DFT results

With r²SCAN, we obtain for Mn₂CaO₄ in Pbcm a cell volume V of 304.4 Å³ and a number of atoms in the cell of 28.
Calculations on MgPb₄S₂Se₃ in R3̄m with r²SCAN yield a cell volume V (hexagonal axes) of 796.1 Å³ and a number of atoms in the cell of 30.
With vdW-DF, we obtain for Ti₂CN₄ in P3̄m1 a cell volume V (Z = 1) of 77.25 Å³.
With PBE, we obtain for Si₄CSn₃ in Pm a cell volume V of 187.4 Å³ and a number of formula units Z of 1.
Calculations on PbSiGe₂ in P4̄m2 with PBE yield a cell volume V of 108.9 Å³, a number of atoms in the cell of 4 and a volume per atom of 27.22 Å³.
With r2SCAN+rVV10, we obtain for RbBr·H₂O in Pmma a cell volume V of 224.3 Å³ and a number of formula units Z of 2.
Calculations on Mg₄AsCl₅ in P6̄2m with PBEsol yield a cell volume V of 248.8 Å³ and a number of formula units Z of 1.
With PBEsol, we obtain for MgHgS2 in P-4m2 a cell volume V of 95.64 Å³ and a number of atoms in the cell of 4.
With r2SCAN+D3(BJ), we obtain for InBiSb2S3Te3 in Pm a cell volume V of 288.0 Å³, a number of atoms in the cell of 10 and a volume per atom of 28.80 Å³.
With HSE06, we obtain for Ti3V3MoCo in R-3 a cell volume V (hexagonal axes, 48 atoms) of 685.6 Å³.
Calculations on IrCrTe in Cmcm with rVV10 yield a cell volume V of 249.9 Å³, a number of formula units Z of 4 and a volume per atom of 20.83 Å³.
With r2SCAN+rVV10, we obtain for alpha-zirconium nitride chloride in Pmmn a cell volume V (Z = 2) of 117.9 Å³ and a volume per atom of 19.65 Å³.